First-principles data

K2CuSbCl6 (space group Fm-3m) by rev-vdW-DF2 => volume of the conventional unit cell 1089 Å³, number of atoms in the cell 40, volume per atom 27.23 Å³
SrTh2O4(O2) (space group P63/mmc) by r2SCAN => conventional cell volume 271.4 Å³, number of formula units Z 2